Simulation summary

r²SCAN+rVV10 gives a Pt(100) [Fm-3m]/Ba3In2O6(001) [I4/mmm] stack (remark: this method failed a lab check: work of separation) an ideal work of separation of 1.41 J m⁻².
HSE03 predicts that a neutral Ag vacancy (VAg) in AuAgIn in I4mm (27-atom supercell) has a DOS near EF (about ±0.4 eV) of 0.302 states/eV per atom.